{"formula": "SnZrSi2O8", "sg": "I-4m2", "xc": "PBE", "unit cell volume (Z = 2) [Å³]": 271.0, "volume per atom [Å³]": 11.29}